AgMn2InTe4 in I-42m was studied in r2SCAN, where its unit cell volume equals 522.1 Å³ and its number of atoms in the cell equals 16. ordered YOCl0.5I0.5 in P4mm was studied in PBEsol, where its unit cell volume (6 atoms) equals 122.6 Å³. Within r2SCAN, Ba2YGaTe5 in Cmc21 is found to have a cell volume (36 atoms) of 1308 Å³ and a volume per atom of 36.34 Å³. Within HSE06, VNiSi3 in P2/m (remark: doubtful: the cell isn't fully relaxed) is found to have a unit cell volume of 140.1 Å³ and a number of formula units Z of 2. Within r2SCAN+U+rVV10, CrRuSbO7 in P21 is found to have a volume of the unit cell of 432.4 Å³, a number of formula units Z of 4 and a volume per atom of 10.81 Å³. Within r2SCANh, Ag2CuRuO4 in P2/m is found to have a cell volume (Z = 1) of 101.0 Å³. Er5Rh2B8 in Immm was studied in r2SCAN, where its cell volume V (30 atoms) equals 387.9 Å³. Within PBE+D4, K5Sr2Sb3 in I4/mmm is found to have a cell volume of 839.2 Å³ and a number of formula units Z of 2. Within r2SCAN, Ac5O4(SeO3)2Cl3 in C2/m is found to have a cell volume V (40 atoms) of 769.2 Å³. Within r2SCAN, Pd3Pt3Si2Ge in Pm is found to have a volume of the conventional unit cell of 131.8 Å³ and a number of atoms in the cell of 9. Within AM05, B2 cobalt monoaluminide is found to have a cell volume V of 22.47 Å³, a number of formula units Z of 1 and a volume per atom of 11.24 Å³. γ-trisilicon tetranitride in Fd-3m was studied in LDA, where its unit cell volume (56 atoms) equals 457.0 Å³ and its volume per atom equals 8.161 Å³. Within r2SCAN, Pt2AuSn4 in R-3m is found to have a volume of the conventional unit cell (hexagonal axes) of 464.1 Å³ and a number of atoms in the cell of 21. Within PBEsol, ordered Ga0.75Al0.25P0.5As0.5 in P3m1 is found to have a unit cell volume (8 atoms) of 171.5 Å³. Within HSE06, strontium trisulfide in Aea2 is found to have a cell volume V of 406.8 Å³, a number of atoms in the cell of 16 and a volume per atom of 25.42 Å³. ordered Cd0.25Hg0.75Te in P-43m was studied in Stillinger-Weber (force field), where its conventional cell volume (8 atoms) equals 270.1 Å³. Within MACE-MPA-0 (machine-learned potential), BeCdSnSiP4 in I-4 is found to have a volume of the conventional unit cell of 339.9 Å³, a number of atoms in the cell of 16 and a volume per atom of 21.24 Å³. B8 barium monoxide was studied in r2SCAN, where its volume of the conventional unit cell equals 83.53 Å³ and its number of formula units Z equals 2. SrCaSi in P4/nmm was studied in SevenNet-l3i5 (machine-learned potential), where its unit cell volume (Z = 2) equals 188.7 Å³. Zr3TiN2 in Amm2 was studied in LDA, where its unit cell volume equals 174.8 Å³, its number of atoms in the cell equals 12 and its volume per atom equals 14.57 Å³. Fe3AlSi2 in P4/mmm was studied in r2SCAN, where its volume of the unit cell equals 63.24 Å³ and its number of formula units Z equals 1. Within PBEsol, InAl3N3As in Cm is found to have a conventional cell volume of 262.2 Å³, a number of formula units Z of 2 and a volume per atom of 16.38 Å³. Within PET-OMat-S (machine-learned potential), smithsonite (zinc(II) carbonate) is found to have a unit-cell volume (hexagonal axes, Z = 6) of 294.4 Å³ and a volume per atom of 9.814 Å³. Zn2SnSiBiAs3 in P1 was studied in PBEsol, where its unit cell volume (Z = 1) equals 200.6 Å³ and its volume per atom equals 25.08 Å³.